With r2SCAN+rVV10, we obtain for monoclinic Nb2O5(001) deposited on trigonal CdAs2O6(10-11) a work of separation of 1.19 J/m², a shortest distance across of 1.83 Å and an interface dipole of -0.06 eV.
With r2SCAN+rVV10, we obtain for I4mm BaSrTi2O6(110) [perovskite (100)] on R-3m Cs2O(10-14) a work of separation of 2.07 J/m², a shortest distance across of 1.80 Å and an interface dipole of 3.48 eV.
Calculations on hexagonal TiSe(10-10) deposited on tetragonal MoSi2(001) with r2SCAN+rVV10 yield a work of separation of 1.61 J/m², a shortest distance across of 2.31 Å and a contact potential of -0.641 eV.
Calculations on tetragonal NbAs(101) deposited on 4H SiC(10-10) with r2SCAN+rVV10 (remark: this method failed a lab check: work of separation) yield a work of separation of 2.74 J/m².
With r2SCAN+rVV10, we obtain for Im-3m Li(100) on Fm-3m Pd(111), fit 4 a work of separation of 2.99 J/m², a shortest distance across of 2.40 Å and a contact potential of -2.25 eV.
With r2SCAN+rVV10, we obtain for tetragonal InGaSb2(100) [zincblende (110)] deposited on tetragonal AlInP2(112) [zincblende (110)] a work of separation of 0.83 J/m², a shortest distance across of 2.30 Å and an interface dipole of -0.45 eV.
Calculations on tetragonal Pt3Ge(112) deposited on L-Mg2NF(101) with r2SCAN+rVV10 (remark: this method failed a lab check: work of separation) yield a work of separation of 1.79 J/m².
Calculations on hexagonal Pt2B(0001) deposited on cubic ZnS(110) with r2SCAN+rVV10 (remark: this method failed a lab check: work of separation) yield a work of separation of 1.50 J/m².
With r2SCAN+rVV10, we obtain for wurtz-stannite Cu2HgSiS4(010) deposited on tetragonal Dy2O2Te(101) a work of separation of 0.69 J/m², a shortest distance across of 2.50 Å and an interface dipole of 1.49 eV.
With r2SCAN+rVV10, we obtain for Fm-3m SrF2(110) on Fd-3m Gd2Ti2O7(110) a work of separation of 0.800 J/m², a shortest distance across of 2.16 Å and an interface dipole of -1.04 eV.
With r2SCAN+rVV10, we obtain for cubic LaSn3(100) deposited on cubic CaO(100) (remark: this method failed a lab check: work of separation) a work of separation of 1.10 J/m².
With r2SCAN+rVV10, we obtain for cubic PdCu3(110) deposited on orthorhombic NiSi(111) a work of separation of 3.74 J/m², a shortest distance across of 2.30 Å and a contact potential of -0.0813 eV.
With r2SCAN+rVV10, we obtain for trigonal Sm2O2Se(01-11) deposited on orthorhombic MgSiN2(100) a work of separation of 1.34 J/m², a shortest distance across of 1.70 Å and an interface dipole of -0.07 eV.
With r2SCAN+rVV10, we obtain for cubic TiN(100) deposited on cubic TaN(100), fit 2 a work of separation of 1.48 J/m², a shortest distance across of 1.98 Å and a contact potential of -0.217 eV.
Calculations on cubic PbS(100) deposited on tetragonal Ca4Sb2O(001) with r2SCAN+rVV10 yield a work of separation of 0.616 J/m², a shortest distance across of 2.82 Å and an interface dipole of 0.00234 eV.
Calculations on Cmc21 Ge2ON2(110) on Fm-3m Ar(110) with r2SCAN+rVV10 yield a work of separation of 0.102 J/m², a shortest distance across of 3.20 Å and an interface dipole of 0.235 eV.
With r2SCAN+rVV10, we obtain for Fddd TiGe2(111) on R-3m CuGaO2(01-12) (remark: this method failed a lab check: work of separation) a work of separation of 0.62 J/m².
With r2SCAN+rVV10, we obtain for P63/mmc Ti(10-10) on F-43m AlP(110), fit 3 (remark: this method failed a lab check: work of separation) a work of separation of 3.04 J/m².
With r2SCAN+rVV10, we obtain for P63/mmc K3Bi(0001) on R-3 La4Ti3O12(01-12) a work of separation of 0.81 J/m², a shortest distance across of 2.54 Å and an interface dipole of 0.03 eV.
With r2SCAN+rVV10, we obtain for Fd-3m Pd13Te3(111) on Pnma GeSe(100) (remark: this method failed a lab check: work of separation) a work of separation of 1.83 J/m².
Calculations on Fm-3m LaBi(100) on P21/c MoO2(010) with r2SCAN+rVV10 yield a work of separation of 1.19 J/m², a shortest distance across of 2.24 Å and a contact potential of -2.29 eV.
With r2SCAN+rVV10, we obtain for R-3m B6As(10-11) on F-43m SiC(110) a work of separation of 4.25 J/m², a shortest distance across of 1.69 Å and an interface dipole of 0.508 eV.
Calculations on the W(110)–LiCl(001) (rock salt type) interface with r2SCAN+rVV10 (remark: this method failed a lab check: a work of adhesion's change between two substrates) yield a work of separation of 0.460 J/m², a work of adhesion (at most twice the metal's surface energy) of 0.464 J/m² and a contact angle of 152 degrees.
Calculations on orthorhombic K2PtS2(011) deposited on fluorite ThO2(111) with r2SCAN+rVV10 yield a work of separation of 0.530 J/m², a shortest distance across of 2.62 Å and an interface dipole of -0.974 eV.